Computed values

t-zirconia by GGA-PBEsol -> volume of the unit cell (Z = 2) 66.06 Å³
Ba3SSe2 [No. 71] by DFT-LDA -> cell volume V 396.5 Å³, number of atoms in the cell 12, volume per atom 33.04 Å³
Sr3IrGa3 [No. 12] by r²SCAN -> unit cell volume (28 atoms) 758.8 Å³
BaSr2Tl4O9 [No. 155] by MACE-MPA-0+D3(BJ) (machine-learned potential) -> volume of the conventional unit cell (hexagonal axes, Z = 3) 793.0 Å³